{"compound": "Sc3MgCo", "space_group": "P2_1/m", "method": "r²SCAN", "ħω_p [eV]": 1.83, "Fermi-surface rms average of vF [×10⁵ m/s]": 1.93, "electrical resistivity times electron MFP [×10⁻¹⁶ Ω m²]": 31.0, "smallest intraband plasma frequency [eV]": 1.64, "maximum Drude plasma frequency [eV]": 1.96, "ρλ product along the best axis [×10⁻¹⁶ Ω m²]": 26.3}
{"compound": "Sr3Mg2Au3In", "space_group": "Amm2", "method": "r²SCAN", "ħω_p [eV]": 3.77, "Fermi-surface rms average of vF [×10⁵ m/s]": 5.07, "electrical resistivity times electron MFP [×10⁻¹⁶ Ω m²]": 19.8, "smallest intraband plasma frequency [eV]": 3.03, "maximum Drude plasma frequency [eV]": 4.31, "ρλ product along the best axis [×10⁻¹⁶ Ω m²]": 15.3}
{"compound": "Ca3Ag4Zn2", "space_group": "C2/m", "method": "r²SCAN", "ħω_p [eV]": 4.74, "Fermi-surface rms average of vF [×10⁵ m/s]": 6.33, "electrical resistivity times electron MFP [×10⁻¹⁶ Ω m²]": 15.1, "smallest intraband plasma frequency [eV]": 3.77, "maximum Drude plasma frequency [eV]": 5.55, "ρλ product along the best axis [×10⁻¹⁶ Ω m²]": 11.3}
{"compound": "Fe2Pt", "space_group": "I4_1/amd", "method": "r²SCAN", "ħω_p [eV]": 5.18, "Fermi-surface rms average of vF [×10⁵ m/s]": 4.63, "electrical resistivity times electron MFP [×10⁻¹⁶ Ω m²]": 11.8, "smallest intraband plasma frequency [eV]": 4.44, "maximum Drude plasma frequency [eV]": 5.51, "ρλ product along the best axis [×10⁻¹⁶ Ω m²]": 9.94}
{"compound": "La2HfRh3As4", "space_group": "P-4m2", "method": "r²SCAN", "ħω_p [eV]": 2.70, "Fermi-surface rms average of vF [×10⁵ m/s]": 4.35, "electrical resistivity times electron MFP [×10⁻¹⁶ Ω m²]": 37.1, "smallest intraband plasma frequency [eV]": 0.77, "maximum Drude plasma frequency [eV]": 3.26, "ρλ product along the best axis [×10⁻¹⁶ Ω m²]": 26.2}
{"compound": "Y3SnS2", "space_group": "Immm", "method": "r²SCAN", "ħω_p [eV]": 3.74, "Fermi-surface rms average of vF [×10⁵ m/s]": 6.45, "electrical resistivity times electron MFP [×10⁻¹⁶ Ω m²]": 23.4, "smallest intraband plasma frequency [eV]": 3.37, "maximum Drude plasma frequency [eV]": 4.06, "ρλ product along the best axis [×10⁻¹⁶ Ω m²]": 21.9}
{"compound": "NiPd2", "space_group": "I4/mmm", "method": "r²SCAN", "ħω_p [eV]": 6.76, "Fermi-surface rms average of vF [×10⁵ m/s]": 5.36, "electrical resistivity times electron MFP [×10⁻¹⁶ Ω m²]": 6.92, "smallest intraband plasma frequency [eV]": 6.27, "maximum Drude plasma frequency [eV]": 7.00, "ρλ product along the best axis [×10⁻¹⁶ Ω m²]": 6.19}
{"compound": "InGa2", "space_group": "Cmmm", "method": "r²SCAN", "ħω_p [eV]": 9.39, "Fermi-surface rms average of vF [×10⁵ m/s]": 13.4, "electrical resistivity times electron MFP [×10⁻¹⁶ Ω m²]": 7.88, "smallest intraband plasma frequency [eV]": 8.73, "maximum Drude plasma frequency [eV]": 9.78, "ρλ product along the best axis [×10⁻¹⁶ Ω m²]": 7.42}
{"compound": "Y2NiPd", "space_group": "Pmc21", "method": "r²SCAN", "ħω_p [eV]": 3.61, "Fermi-surface rms average of vF [×10⁵ m/s]": 3.81, "electrical resistivity times electron MFP [×10⁻¹⁶ Ω m²]": 15.2, "smallest intraband plasma frequency [eV]": 2.89, "maximum Drude plasma frequency [eV]": 4.05, "ρλ product along the best axis [×10⁻¹⁶ Ω m²]": 12.7}
{"compound": "V12WGe3", "space_group": "Pmmm", "method": "r²SCAN", "ħω_p [eV]": 2.24, "Fermi-surface rms average of vF [×10⁵ m/s]": 1.59, "electrical resistivity times electron MFP [×10⁻¹⁶ Ω m²]": 17.1, "smallest intraband plasma frequency [eV]": 2.12, "maximum Drude plasma frequency [eV]": 2.45, "ρλ product along the best axis [×10⁻¹⁶ Ω m²]": 15.5}
{"compound": "Sc3MgRh4", "space_group": "R-3m", "method": "r²SCAN", "ħω_p [eV]": 5.02, "Fermi-surface rms average of vF [×10⁵ m/s]": 7.26, "electrical resistivity times electron MFP [×10⁻¹⁶ Ω m²]": 14.8, "smallest intraband plasma frequency [eV]": 5.00, "maximum Drude plasma frequency [eV]": 5.05, "ρλ product along the best axis [×10⁻¹⁶ Ω m²]": 14.7}
{"compound": "Na2Mg2F7", "space_group": "Fd-3m", "method": "r²SCAN", "ħω_p [eV]": 0.64, "Fermi-surface rms average of vF [×10⁵ m/s]": 0.40, "electrical resistivity times electron MFP [×10⁻¹⁶ Ω m²]": 57.3, "spin polarization of the current [%]": -100}
{"compound": "La2Rh4Bi3", "space_group": "Cmce", "method": "r²SCAN", "ħω_p [eV]": 2.41, "Fermi-surface rms average of vF [×10⁵ m/s]": 2.69, "electrical resistivity times electron MFP [×10⁻¹⁶ Ω m²]": 25.4, "smallest intraband plasma frequency [eV]": 2.20, "maximum Drude plasma frequency [eV]": 2.67, "ρλ product along the best axis [×10⁻¹⁶ Ω m²]": 21.5}
{"compound": "Hf2In2C", "space_group": "R-3m", "method": "r²SCAN", "ħω_p [eV]": 4.90, "Fermi-surface rms average of vF [×10⁵ m/s]": 7.37, "electrical resistivity times electron MFP [×10⁻¹⁶ Ω m²]": 15.4, "smallest intraband plasma frequency [eV]": 2.37, "maximum Drude plasma frequency [eV]": 5.76, "ρλ product along the best axis [×10⁻¹⁶ Ω m²]": 11.2}
{"compound": "Ag2Au2Al", "space_group": "Cmc2_1", "method": "r²SCAN", "ħω_p [eV]": 6.10, "Fermi-surface rms average of vF [×10⁵ m/s]": 9.35, "electrical resistivity times electron MFP [×10⁻¹⁶ Ω m²]": 13.0, "smallest intraband plasma frequency [eV]": 5.58, "maximum Drude plasma frequency [eV]": 6.58, "ρλ product along the best axis [×10⁻¹⁶ Ω m²]": 11.9}
{"compound": "Hf2VPtN", "space_group": "P4/mmm", "method": "r²SCAN", "ħω_p [eV]": 2.98, "Fermi-surface rms average of vF [×10⁵ m/s]": 5.80, "electrical resistivity times electron MFP [×10⁻¹⁶ Ω m²]": 36.0, "smallest intraband plasma frequency [eV]": 1.29, "maximum Drude plasma frequency [eV]": 3.54, "ρλ product along the best axis [×10⁻¹⁶ Ω m²]": 26.5}
{"compound": "MnTh2N3", "space_group": "Immm", "method": "r²SCAN", "ħω_p [eV]": 2.42, "Fermi-surface rms average of vF [×10⁵ m/s]": 3.61, "electrical resistivity times electron MFP [×10⁻¹⁶ Ω m²]": 33.3, "smallest intraband plasma frequency [eV]": 0.90, "maximum Drude plasma frequency [eV]": 2.96, "ρλ product along the best axis [×10⁻¹⁶ Ω m²]": 21.1}
{"compound": "La6Ir3Cu", "space_group": "P2_1/m", "method": "r²SCAN", "ħω_p [eV]": 1.82, "Fermi-surface rms average of vF [×10⁵ m/s]": 2.52, "electrical resistivity times electron MFP [×10⁻¹⁶ Ω m²]": 40.4, "smallest intraband plasma frequency [eV]": 1.60, "maximum Drude plasma frequency [eV]": 2.08, "ρλ product along the best axis [×10⁻¹⁶ Ω m²]": 32.7}
{"compound": "Ru2AlP", "space_group": "P4/mmm", "method": "r²SCAN", "ħω_p [eV]": 5.53, "Fermi-surface rms average of vF [×10⁵ m/s]": 9.53, "electrical resistivity times electron MFP [×10⁻¹⁶ Ω m²]": 15.9, "smallest intraband plasma frequency [eV]": 4.54, "maximum Drude plasma frequency [eV]": 5.96, "ρλ product along the best axis [×10⁻¹⁶ Ω m²]": 13.5}
{"compound": "LiZrPd", "space_group": "P4/nmm", "method": "r²SCAN", "ħω_p [eV]": 3.65, "Fermi-surface rms average of vF [×10⁵ m/s]": 4.84, "electrical resistivity times electron MFP [×10⁻¹⁶ Ω m²]": 19.7, "smallest intraband plasma frequency [eV]": 3.33, "maximum Drude plasma frequency [eV]": 3.81, "ρλ product along the best axis [×10⁻¹⁶ Ω m²]": 18.3}
{"compound": "trigonal V6C5", "method": "r²SCAN", "ħω_p [eV]": 2.14, "Fermi-surface rms average of vF [×10⁵ m/s]": 1.80, "electrical resistivity times electron MFP [×10⁻¹⁶ Ω m²]": 21.7, "smallest intraband plasma frequency [eV]": 1.69, "maximum Drude plasma frequency [eV]": 2.33, "ρλ product along the best axis [×10⁻¹⁶ Ω m²]": 18.8}
{"compound": "Sr2YScS4", "space_group": "P2/m", "method": "r²SCAN", "ħω_p [eV]": 4.02, "Fermi-surface rms average of vF [×10⁵ m/s]": 5.88, "electrical resistivity times electron MFP [×10⁻¹⁶ Ω m²]": 18.8, "smallest intraband plasma frequency [eV]": 3.45, "maximum Drude plasma frequency [eV]": 4.36, "ρλ product along the best axis [×10⁻¹⁶ Ω m²]": 16.4}
{"compound": "CoNi2Pt6", "space_group": "P-1", "method": "r²SCAN", "ħω_p [eV]": 4.51, "Fermi-surface rms average of vF [×10⁵ m/s]": 3.42, "electrical resistivity times electron MFP [×10⁻¹⁶ Ω m²]": 10.0, "smallest intraband plasma frequency [eV]": 4.16, "maximum Drude plasma frequency [eV]": 4.86, "ρλ product along the best axis [×10⁻¹⁶ Ω m²]": 9.09}
{"compound": "ScMgCu", "space_group": "P-62m", "method": "r²SCAN", "ħω_p [eV]": 4.02, "Fermi-surface rms average of vF [×10⁵ m/s]": 3.76, "electrical resistivity times electron MFP [×10⁻¹⁶ Ω m²]": 12.6, "smallest intraband plasma frequency [eV]": 3.53, "maximum Drude plasma frequency [eV]": 4.87, "ρλ product along the best axis [×10⁻¹⁶ Ω m²]": 7.99}
{"compound": "Y5Pt2Sb", "space_group": "I4/mcm", "method": "r²SCAN", "ħω_p [eV]": 1.88, "Fermi-surface rms average of vF [×10⁵ m/s]": 2.25, "electrical resistivity times electron MFP [×10⁻¹⁶ Ω m²]": 34.1, "smallest intraband plasma frequency [eV]": 1.81, "maximum Drude plasma frequency [eV]": 2.01, "ρλ product along the best axis [×10⁻¹⁶ Ω m²]": 31.9}
{"compound": "Ca3Pd7Ga2", "space_group": "R-3m", "method": "r²SCAN", "ħω_p [eV]": 3.36, "Fermi-surface rms average of vF [×10⁵ m/s]": 4.87, "electrical resistivity times electron MFP [×10⁻¹⁶ Ω m²]": 22.8, "smallest intraband plasma frequency [eV]": 2.82, "maximum Drude plasma frequency [eV]": 4.24, "ρλ product along the best axis [×10⁻¹⁶ Ω m²]": 15.3}
{"compound": "SrAu2Zn", "space_group": "R-3m", "method": "r²SCAN", "ħω_p [eV]": 5.90, "Fermi-surface rms average of vF [×10⁵ m/s]": 9.23, "electrical resistivity times electron MFP [×10⁻¹⁶ Ω m²]": 14.1, "smallest intraband plasma frequency [eV]": 3.42, "maximum Drude plasma frequency [eV]": 6.81, "ρλ product along the best axis [×10⁻¹⁶ Ω m²]": 11.1}
{"compound": "MnPt2", "space_group": "Cmcm", "method": "r²SCAN", "ħω_p [eV]": 3.94, "Fermi-surface rms average of vF [×10⁵ m/s]": 3.63, "electrical resistivity times electron MFP [×10⁻¹⁶ Ω m²]": 13.9, "smallest intraband plasma frequency [eV]": 3.21, "maximum Drude plasma frequency [eV]": 4.27, "ρλ product along the best axis [×10⁻¹⁶ Ω m²]": 11.7}
{"compound": "HfSn", "space_group": "P2_13", "method": "r²SCAN", "ħω_p [eV]": 3.30, "Fermi-surface rms average of vF [×10⁵ m/s]": 3.24, "electrical resistivity times electron MFP [×10⁻¹⁶ Ω m²]": 15.7}
{"compound": "Co2Ni2Rh", "space_group": "C2/m", "method": "r²SCAN", "ħω_p [eV]": 5.62, "Fermi-surface rms average of vF [×10⁵ m/s]": 4.35, "electrical resistivity times electron MFP [×10⁻¹⁶ Ω m²]": 8.50, "smallest intraband plasma frequency [eV]": 5.49, "maximum Drude plasma frequency [eV]": 5.70, "ρλ product along the best axis [×10⁻¹⁶ Ω m²]": 7.81}
{"compound": "ScGaSi", "space_group": "C2/m", "method": "r²SCAN", "ħω_p [eV]": 3.33, "Fermi-surface rms average of vF [×10⁵ m/s]": 4.99, "electrical resistivity times electron MFP [×10⁻¹⁶ Ω m²]": 24.4, "smallest intraband plasma frequency [eV]": 3.05, "maximum Drude plasma frequency [eV]": 3.78, "ρλ product along the best axis [×10⁻¹⁶ Ω m²]": 20.5}
{"compound": "Pt2Ag3Au4", "space_group": "C2/m", "method": "r²SCAN", "ħω_p [eV]": 5.66, "Fermi-surface rms average of vF [×10⁵ m/s]": 8.71, "electrical resistivity times electron MFP [×10⁻¹⁶ Ω m²]": 14.1, "smallest intraband plasma frequency [eV]": 5.35, "maximum Drude plasma frequency [eV]": 6.10, "ρλ product along the best axis [×10⁻¹⁶ Ω m²]": 12.5}